Computed values

r2SCAN gives the (110) face of chalcopyrite BeSiAs₂ (remark: on (110), nearest to As and Si) a r²SCAN barrier height ΔE‡ for dissociating adsorbed H₂ of 0.50 eV, a r2SCAN H₂(g) dissociative chemisorption barrier of 0.444 eV and a r2SCAN transition-state energy for H₂ dissociation of 0.44 eV.